Simulation summary

Q: What does derived from AMSET without the carriers' screening of phonons (r2SCAN's bands fitted to HSE06's, with spin-orbit coupling), and from the phonons' Boltzmann equation (r2SCAN+rVV10) give for BiRbO₂ [C2/c]?
A: The peak n-type ZT at 600 K with the lattice thermal conductivity scaled from 300 K is 0.089.